formula  symmetry  method  result
Ba₂₄Th₇PaSbS₅₅  Cm  r2SCAN+rVV10  cell volume V 4967 Å³; number of formula units Z 2
HYO₂  Pmn2₁  DFT-PBEsol  unit cell volume (8 atoms) 90.20 Å³
InSbTe₃  R3m  PBE+D3(BJ)  unit cell volume (hexagonal axes) 462.7 Å³; number of formula units Z 3
Li3YO3  Pm-3m  DFT-r2SCAN  volume of the unit cell (Z = 1) 86.73 Å³
Fe₂VAl  P4/mmm  r2SCANh  unit-cell volume 153.2 Å³; number of formula units Z 3
Yb₂Ge  Fm3̄m  DFT-r2SCAN  unit cell volume (12 atoms) 344.3 Å³
NbSn  R3̄m  PET-OMat-S (machine-learned potential)  unit-cell volume (hexagonal axes) 123.0 Å³; number of atoms in the cell 6
GaBN2  P3m1  PET-OMat-S (machine-learned potential)  cell volume (Z = 1) 35.22 Å³; volume per atom 8.805 Å³
Ba₂TiSiO₆  Fm3̄m  rigid-ion Morse (force field)  cell volume V 482.0 Å³; number of formula units Z 4; volume per atom 12.05 Å³
TiSiO4  Pmma  SevenNet-0 (machine-learned potential)  cell volume 249.9 Å³; number of atoms in the cell 12; volume per atom 20.83 Å³
CuCo₂(PO₄)₂  P1̄  r2SCAN+U  unit cell volume 144.8 Å³; number of formula units Z 1
LiTlS  P3m1  N12  unit-cell volume (3 atoms) 71.17 Å³
CdCO₃  P6̄2c  DFT-r2SCAN  volume of the unit cell (10 atoms) 118.3 Å³; volume per atom 11.83 Å³
Cs₅Nb₂S₄Cl₉  Immm  r2SCAN+rVV10  cell volume V (40 atoms) 1204 Å³
NbCoSi  Pnma  DFT-PBEsol  cell volume V (Z = 4) 156.8 Å³; volume per atom 13.07 Å³
ScFe₄Si₂  Pnnm  DFT-r2SCAN  conventional cell volume (Z = 2) 184.5 Å³
NbPt2  Immm  r2SCAN+SOC  unit cell volume (Z = 2) 94.77 Å³
Y₄C₂SbP  P6̄m2  PET-OMat-S (machine-learned potential)  unit-cell volume (Z = 1) 167.7 Å³; volume per atom 20.96 Å³
Mo₂SnC  R3m  DFT-r2SCAN  volume of the conventional unit cell (hexagonal axes) 176.9 Å³; number of formula units Z 3
CrRu₃  Pm3̄m  DFT-r2SCAN  unit cell volume (4 atoms) 52.51 Å³
NaLi4InO4  P2/c  r2SCAN+rVV10  cell volume 190.6 Å³; number of formula units Z 2
ThSe₂Cl₂  C2/m  MACE-MPA-0+D3(BJ) (machine-learned potential)  volume of the unit cell 574.3 Å³; number of formula units Z 4
RbNaBa₂Cl₆  Fm3̄m  DFT-PBEsol  volume of the unit cell (40 atoms) 1225 Å³
ScNi6P4  P-6m2  DFT-PBEsol  unit cell volume 127.8 Å³; number of formula units Z 1; volume per atom 11.62 Å³